We ran PBEsol on In₃AlN₃Sb (space group #156) and found that its unit cell volume (Z = 1) is 144.6 Å³.